First-principles data

1. CuInF6 (R-3): r²SCAN energy above the convex hull 9 meV per atom, energy of cohesion 3.67 eV atom⁻¹, density ρ 4.87 g/cm³
2. trigonal Fr3ICl2 (P-3m1, No. 164): r2SCAN+rVV10 energy above the convex hull 57 meV per atom, density ρ 4.93 g/cm³, formation energy with SOC -2.032 eV atom⁻¹